Calculated properties

formula	space group	system	theory	lowest direct exciton binding energy [eV]	n_BSE(589 nm)
Sr2ScNbO6	Fm-3m	at the lattice parameters of Ba2ScNbO6	HSE06+BSE	0.541	2.286